According to r²SCAN, ordered Ag$_{2}$In$_{0.5}$Ga$_{0.5}$ (Cmcm, #63) has a DOS(E$_{F}$) of 0.21 per eV per atom.

According to r2SCAN+rVV10, the 119Sn Mössbauer spectrum of SnCa$_{2}$Na$_{4}$As$_{4}$ (Cc, #9) has an isomeric shift of Sn referred to CaSnO$_{3}$ or SnO$_{2}$ of 1.55 mm/s, a Sn Mössbauer ΔE$_{Q}$ of 0.39 mm/s, a V$_{zz}$ at the Sn nucleus of -4.10 ×10²¹ V/m² and an electric field gradient asymmetry η at the tin nucleus of 0.93.

At the Stillinger-Weber (force field) level, ordered Cd$_{0.25}$Zn$_{0.75}$Te (Pmm2, #25) shows a mean atomic volume of 30 Å3/atom.

According to r2SCAN+rVV10, SnFr$_{2}$Cl$_{4}$ (I4/mmm, #139) has an energy offset between the first and second valence bands of 2.83 eV.